DFT results

1. monoclinic Sn4Cu3GeO8 (space group Pm), at 3 gigapascals: rev-vdW-DF2 (remark: doubtful: a label or description may not fit the structure that was computed) mean distance from the Cu site to its first shell of neighbours 2.135 Å